Computed values

With r2SCAN+U, we obtain for Li3Cr2TiO6 (P-1, triclinic) an energy above hull of 27 meV/atom and a density of 4.15 g/cm³.

Calculations on Y3SbO7 (Cmcm, orthorhombic) with HSE06 yield a computed band gap of 4.86 eV.

Calculations on tetragonal perovskite KMnF3 (I4/mcm, tetragonal) with HSE06 yield a computed band gap of 5.22 eV.

Calculations on interstitial H in Ge5Si11 (P1) (in the growth that favours it most) with r2SCAN with HSE06 band edges yield a formation energy with Fermi level at valence band top (charge +1) of 1.66 eV, a formation energy with Fermi level at valence band top (charge 0) of 2.42 eV and a formation energy with Fermi level at valence band top (charge -1) of 2.72 eV.

With MS1, we obtain for BaAg2MnO4 (I222, orthorhombic) (remark: doubtful: it includes the strain energy of another functional's geometry) a formation energy of -1.37 eV/atom.

With r2SCAN+rVV10, we obtain for ordered SrTe0.8Se0.2 (I4/mmm, tetragonal) a mean Bader basin volume (Sr) of 20.5 Å³, a mean Bader basin volume (Te) of 52.3 Å³ and a mean Bader basin volume (Se) of 46.2 Å³.

Calculations on MgIn (R-3m) with r2SCAN yield a width of hyperbolic range of 0.00 eV and a mean interband ε2 from 800 to 2500 nm of 38.

Calculations on epsilon-Lu2S3 with r2SCAN yield a lattice thermal conductivity along a at 300 K by the Boltzmann equation in r2SCAN of 5.93 W/(m K), a lattice thermal conductivity along b at 300 K by the Boltzmann equation in r2SCAN of 5.93 W/(m K), a lattice thermal conductivity along c at 300 K by the Boltzmann equation in r2SCAN of 7.65 W/(m K), a free path beyond which half of the heat is carried at 300 K by the Boltzmann equation in r2SCAN of 116.4 nm, a mean lattice thermal conductivity with one isotope of each element at 300 K by the Boltzmann equation in r2SCAN of 6.51 W/(m K) and a share of the heat-carrying phonons' scattering that is by four-phonon collisions at 300 K by the Boltzmann equation in r2SCAN of 6.2 %.

With r2SCAN+rVV10, we obtain for BiAuO3 (Pnma, orthorhombic) a mean phonon frequency (Bi) of 103 cm-1, a mean phonon frequency (Au) of 152 cm-1 and a mean phonon frequency (O) of 419 cm-1.

Calculations on Ag2Sc2GeO6 (C2/m, monoclinic) with r2SCAN shifted to the HSE06 gap yield an onset of direct absorption at 1 per μm of 4.57 eV, a computed onset above band gap of 1.24 eV, an onset of direct absorption at 10 per μm of 5.11 eV, a direct absorption at 589 nm of 0.00 per μm and an efficiency of an ideal solar cell 0.5 μm thick by direct absorption of 0.1 %.

With r2SCAN, we obtain for Sc5Cu2Ga5 (C2/m, monoclinic) a plasma frequency of 3.10 eV, a rms Fermi velocity of 4.02 ×10⁵ m/s, a resistivity times mean free path of 21.3 ×10⁻¹⁶ Ω m², a lowest plasma frequency of 2.80 eV, a highest plasma frequency of 3.43 eV and a resistivity times mean free path along best axis of 18.6 ×10⁻¹⁶ Ω m².

Calculations on LaCuPF (P4/nmm, tetragonal) with r2SCAN yield a colour CIELAB (L*) of 69, a colour CIELAB (a*) of 0.00, a colour CIELAB (b*) of -6 and a colour CIELAB (C*) of 6.

With r2SCAN, we obtain for Ir6GaAl5 (Cmmm, orthorhombic) a field gradient Vzz (Ga) of -0.09 ×10²¹ V/m², a field gradient's asymmetry (Ga) of 0.07, a quadrupole coupling size (Ga) of 0.361 MHz and a highest NQR line (Ga) of 0.181 MHz.

Calculations on rock-salt PbTe (Fm-3m) with r2SCAN yield a Frohlich coupling (hole) of 0.43 and a Frohlich coupling (electron) of 0.47.

Calculations on CdTe/Cd0.6875Hg0.3125Te (substrate: CdTe(001)) with HSE06 with spin–orbit coupling yield an electron barrier from the first layer into the second of -0.400 eV, a hole barrier from the first layer into the second of -0.170 eV, a computed first layer's gap of 1.266 eV and a computed second layer's gap of 0.696 eV.

With r2SCAN with HSE06 band edges, we obtain for the point defect Hf_Ge in Ge-I (remark: further charges may be stable) a unpaired electrons (charge 0) of 0.00 and a unpaired electrons (charge -1) of 1.

With r2SCAN with spin–orbit coupling, we obtain for electrons in SrAlSi5O2N7 (P1) a Seebeck coefficient at 900 K (doping 1e+18 per cm³) of -540 μV/K, a Seebeck coefficient at 900 K (doping 1e+19 per cm³) of -344 μV/K and a Seebeck coefficient at 900 K (doping 1e+20 per cm³) of -161 μV/K.

Calculations on Li4RhNbO6 (C2, monoclinic) with r2SCAN yield a formation energy of -2.21 eV/atom.

With r2SCAN with HSE06 band edges, we obtain for Hf on Ba's site in BaHf(BO3)2 (R-3c) a unpaired electrons (charge -4) of 0.00.

Calculations on Ta2CrCo3 (R-3m, rhombohedral) with r2SCAN yield an interband ε2 (3 eV) of 20 and an interband ε2 (5 eV) of 11.

Calculations on Rb3NaV2Cl9 (C2/m, monoclinic) with r2SCAN+U+rVV10 yield an electron density of states mass of 9.0 m_e, an effective density of conduction states at 300 K of 6.8e+20 per cm³, a distance to the next conduction band of its spin of 2.00 eV, a hole mass of 10 m_e, a hole density of states mass of 7.8 m_e and an effective density of valence states at 300 K of 5.5e+20 per cm³.

Calculations on the point defect Va_O in NdBi2O4Br (P4/mmm, tetragonal) with DD-RSH-CAM (remark: further charges may be stable; 4f levels left out) yield a transition level above valence band (+2/+1) of 2.65 eV, a transition level below conduction band (+2/+1) of 0.02 eV, a transition level above valence band (+1/0) of 2.67 eV and a transition level below conduction band (+1/0) of 0.00 eV.

Calculations on V4WRu (Cmmm, orthorhombic) (-3% biaxial strain in the (001) plane, other dimensions held) with r2SCAN yield a lowest optical phonon at the zone centre (negative if imaginary) of 195.3 cm⁻¹.

Calculations on Sr2CaLaTe4 (P2/m, monoclinic) with r2SCAN+rVV10 yield a field gradient Vzz (Ca) of 0.13 ×10²¹ V/m², a field gradient's asymmetry (Ca) of 0.85, a quadrupole coupling size (Ca) of 0.126 MHz, a highest NQR line (Ca) of 0.025 MHz, a field gradient Vzz (La) of 0.67 ×10²¹ V/m² and a field gradient's asymmetry (La) of 0.85.